Calculated properties

We ran r²SCAN+rVV10 on P4/nmm LaOF(001) on Fm-3m TaC(100) (remark: an idealized interface; this method failed its lab check) and found that its inverse interface capacitance (electronic and ionic response) is 0.7 m²/F and its interface contribution to EOT (relaxed ions) is 0.3 Å.